Computed values

Task: estimate the PET-OMAD-S (machine-learned potential) result for tetragonal Ru2MoSc3 (P4/mmm, no. 123).
Answer: ΔH_f -0.2 eV/atom

Task: estimate the HSE06 result for a phosphorus atom occupying an oxygen lattice site (site 5 of 5) in monoclinic Lu2Si2O7 (P21/m, no. 11) (substitution level 1/28).
Answer: energy of substitution 7.7 eV

Q: What does r2SCAN+U give for Ba3HfV2O9 (C2)?
A: The V/N is 13 Å3/atom.

Task: estimate the r²SCAN result for tetragonal ZnAu5Mg (P4/mmm, no. 123).
Answer: Zn quadrupolar coupling magnitude 4.82 MHz and highest Zn NQR frequency 1.45 MHz

Task: estimate the r2SCAN+U result for monoclinic Co3NiCs2F12 (C2/m, no. 12).
Answer: VB effective density of states at 300 K 1.4e+21 per cm³, separation of the two highest valence bands in the VBM spin channel 0.02 eV and energy distance to the opposite-spin VBM 0.36 eV

Q: What does r2SCAN with spin–orbit coupling give for monoclinic PaK3O4 (P2/c, no. 13)?
A: The r2SCAN gap with SOC is 3.45 eV.

Task: estimate the r²SCAN result for hexagonal La3WO9B (P63, no. 173).
Answer: u_rms,∥c(O, 298 K) 0.099 Å and rms thermal displacement of O atoms normal to the c axis at 298 K 0.105 Å

Q: What does r²SCAN give for Mg8NiCu2 (C2/m)?
A: The unscreened plasma energy of the conduction electrons is 6.05 eV, the smallest eigenvalue of the unscreened plasma frequency tensor is 5.29 eV, the energy of the lowest-lying plasmon is 11.76 eV, the localized surface plasmon resonance quality factor −ε_1/ε_2 at 633 nm is 1.1, the solar-weighted absorptance of an optically thick sample is 21 % and the T_vis of a 10 nm film is 21 %.

Q: What does r2SCAN with spin–orbit coupling give for CB electrons in monoclinic Ti2In2O7 (C2/m, no. 12)?
A: The S (600 K, doping 1e+18 cm⁻³) is -761 μV/K, the S (600 K, doping 1e+19 cm⁻³) is -563 μV/K, the S (600 K, doping 1e+20 cm⁻³) is -365 μV/K and the S (600 K, doping 1e+21 cm⁻³) is -172 μV/K.

Task: estimate the HISS result for a phosphorus atom occupying a sulfur lattice site (site 1 of 3) in monoclinic HfBa2S4 (P21/m, no. 11) (substitution level 1/16).
Answer: theoretical HOMO-LUMO energy gap ΔE_HL 1.713 eV, M_tot per cell 1 μB and highest spin magnetic moment among all atomic sites 0.495 μB

Task: estimate the r²SCAN result for HfZrPt6 (P63/mmc).
Answer: perceptual lightness L* 79, CIELAB a* 1, b* value -1 and CIELAB chroma C* 2

Task: estimate the HLE16 result for a (010)-oriented surface of rhombohedral ordered Cd0.8Hg0.2S0.6Se0.4 (R3m, no. 160) (4.2-Å-thick slab).
Answer: surface EA 4.6 eV

Task: estimate the r²SCAN result for monoclinic In2Cd2AgNaS6 (Pm, no. 6).
Answer: V/N 26 Å3/atom

Q: What does PET-OMat-S (machine-learned potential) give for tetragonal Al2PtRh (P4/mmm, no. 123)?
A: The incompressibility is 186 GPa.

Q: What does LDA give for tetragonal PdRuZr4 (P4/mmm, no. 123)?
A: The N(E) within ~0.2 eV of E_F is 0.846 states/eV per atom.

Q: What does PET-OMAD-S (machine-learned potential) give for Y3Ru2Au (P4/mmm) (+3% uniaxial strain along [100])?
A: The lowest q = 0 optical phonon frequency ν_opt (minus sign if imaginary) is 56.06 cm⁻¹.

Q: What does r²SCAN give for tetragonal Pt4Pd5Fe4 (I4/m, no. 87)?
A: The intraband plasma frequency is 4.27 eV, the r.m.s. Fermi speed is 4.20 ×10⁵ m/s, the ρλ is 16.1 ×10⁻¹⁶ Ω m², the smallest principal plasma frequency is 4.09 eV, the maximum plasma frequency is 4.63 eV and the ρ_0λ along the best axis is 11.5 ×10⁻¹⁶ Ω m².

Task: estimate the r²SCAN result for tetragonal Al2ZnTe4 (I-4, no. 82) (remark: signs depend on the cell's orientation).
Answer: d14 coefficient for second-harmonic generation 40.1 pm/V and d31 coefficient for second-harmonic generation -4.95 pm/V

Task: estimate the r²SCAN result for rhombohedral Fe9HfSc2 (R-3m, no. 166).
Answer: site-resolved magnetic moment (Sc) -0.64 μB and site-resolved magnetic moment (Hf) -0.59 μB

Task: estimate the r²SCAN result for SrNi4Ge2 (I4/mcm).
Answer: bulk resistivity times mean free path along the axis where the product is largest 18.0 ×10⁻¹⁶ Ω m²

Q: What does r²SCAN give for trigonal GdSiBO5 (P31, no. 144)?
A: The distance to the convex hull is 1 meV/atom, the crystal binding energy relative to isolated atoms is 6.84 eV/atom and the crystallographic density D_x is 5.34 g/cm^3.

Q: What does r2SCAN+rVV10 give for monoclinic AgLaSe2 (Cc, no. 9)?
A: The distance to the convex hull is 103 meV/atom, the crystal binding energy relative to isolated atoms is 4.63 eV/atom and the crystallographic density D_x is 6.07 g/cm^3.

Task: estimate the HSE06 result for an interstitial carbon atom in non-crystalline Al25Hf12.5O62.5 (arithmetic mean over sites) (remark: this method missed its lab check; a learned potential made the glass; only 1 of 6 sites gave a value).
Answer: vertical defect level above E_v, charge state +4 to +3 4.85 eV, vertical charge transition level below the CBM, charge +4 to +3 0.69 eV, vertical defect level above E_v, charge state -2 to -3 6.52 eV and vertical charge transition level below the CBM, charge -2 to -3 -1.01 eV

Q: What does r2SCAN+U give for orthorhombic FeCo2NaF8 (Cmmm, no. 65)?
A: The nearest-neighbour Fe–F distance is 1.93 Å, the nearest-neighbour Co–F distance is 2.01 Å and the nearest-neighbour Na–F distance is 2.14 Å.

Task: estimate the HSE06 result for tetragonal CaGe2P2 (P42mc, no. 105).
Answer: theoretical E_gap 0.8 eV

Q: What does r2SCAN+rVV10 give for the (001) surface of YMgScSe4 (Imma) (ending in half a plane of Mg over 2 Se, from the bulk band edges)?
A: The surface ionization energy is 5.5 eV.

Task: estimate the HSE06 result for YZrAs (I4/mmm).
Answer: theoretical E_gap 0.0 eV

Task: estimate the r²SCAN result for trigonal Sr2H3I (P-3m1, no. 164).
Answer: H 1s electron count per atom (filled states) 1.7, occupied H 1s band center relative to the valence band maximum -2.72 eV, I 5p electron count per atom (filled states) 5.7 and occupied I 5p band center relative to the valence band maximum -3.61 eV

Q: What does r2SCAN+rVV10 give for KNdTe2(0001) (R-3m) with an YPt2(111) (Fd-3m) overlayer?
A: The shortest interfacial contact distance is 3.00 Å and the interface dipole potential is 1.88 eV.

Q: What does r²SCAN give for a neutral vacancy on the nitrogen sublattice in triclinic CrSr2N3 (P-1, no. 2) (N-rich chemical potentials, position 2i, (x, y, z) = (0.31, 0.92, 0.49))?
A: The defect formation energy without geometry optimisation is 3.20 eV and the change in total magnetic moment is 1 μB.

Task: estimate the r2SCAN+U result for trigonal NiKAsF6 (P3, no. 143).
Answer: VB effective density of states at 300 K 1.2e+21 per cm³, separation of the two highest valence bands in the VBM spin channel 0.78 eV and energy distance to the opposite-spin VBM 0.11 eV

Task: estimate the r²SCAN result for tetragonal SnLaCa (I4/mmm, no. 139).
Answer: La 5d electron count per atom (filled states) 2.0, lanthanum 5d band centre (filled states only, Fermi level at zero) -1.40 eV, La 4f electron count per atom (filled states) 0.1, lanthanum 4f band centre (filled states only, Fermi level at zero) -1.01 eV, Sn 5s electron count per atom (filled states) 1.5 and tin 5s band centre (filled states only, Fermi level at zero) -6.86 eV